{"formula": "O6Sn2Zr", "sg": "P-31m", "xc": "LDA+U", "volume of the conventional unit cell [Å³]": 108.7, "number of formula units Z": 1, "volume per atom [Å³]": 12.07}
{"formula": "TlCuTeS3", "sg": "Cmcm", "xc": "DFT-r2SCAN", "unit cell volume (24 atoms) [Å³]": 545.0, "volume per atom [Å³]": 22.71}
{"formula": "Ni2MnGa", "sg": "Fm-3m", "xc": "HSE06+D3", "volume of the conventional unit cell [Å³]": 193.3, "number of formula units Z": 4}
{"formula": "C4SiTi2V", "sg": "P3m1", "xc": "DFT-r2SCAN", "unit cell volume [Å³]": 95.45, "number of atoms in the cell": 8}
{"formula": "MoPSb", "sg": "Cmc2_1", "xc": "MACE-MPA-0 (machine-learned potential)", "unit cell volume [Å³]": 212.6, "number of atoms in the cell": 12}
{"formula": "InS2Sm4", "sg": "Cmcm", "xc": "r²SCAN+rVV10", "conventional cell volume (Z = 4) [Å³]": 746.5}
{"formula": "Ca2IrO4", "sg": "Cmmm", "xc": "DFT-r2SCAN", "unit cell volume (Z = 2) [Å³]": 199.8, "volume per atom [Å³]": 14.27}
{"formula": "In4PSb3", "sg": "P-43m", "xc": "AM05", "unit cell volume [Å³]": 263.0, "number of atoms in the cell": 8}
{"formula": "Li3S4TiTl", "sg": "P-43m", "xc": "r²SCAN+rVV10", "volume of the unit cell (Z = 1) [Å³]": 224.2}
{"formula": "CaMn2O4", "sg": "Pbcm", "xc": "optB86b-vdW", "unit cell volume (28 atoms) [Å³]": 302.4, "volume per atom [Å³]": 10.80}
{"formula": "CoNi2Pt", "sg": "P4/mmm", "xc": "DFT-r2SCAN", "conventional cell volume [Å³]": 48.04, "number of atoms in the cell": 4, "volume per atom [Å³]": 12.01}
{"formula": "K2ThNpTe4", "sg": "P2/m", "xc": "r²SCAN+rVV10", "unit cell volume [Å³]": 289.3, "number of formula units Z": 1}